{"formula": "Ba3Mo2O8", "sg": "No. 5", "xc": "r²SCAN+U", "K0 [GPa]": 58}
{"formula": "PdAuCuIn", "sg": "No. 47", "xc": "PET-OMat-S (machine-learned potential)", "K0 [GPa]": 123}